Calculated properties

When ZnAlAsSe (space group R3m) (temperature: 300, grain: 20) is calculated with Boltzmann equation in PET-MAD, on a structure that the potential relaxed and DFT didn't, the mean lattice thermal conductivity in grains of 20 nm at 300 K by the Boltzmann equation in a learned potential is 4.32 W/(m K).